Calculated properties

Compound  Symmetry  Theory  Volume of the unit cell (Z = 1) [Å³]
Tm₂O₂Te  P3̄m1  r2SCAN meta-GGA  90.20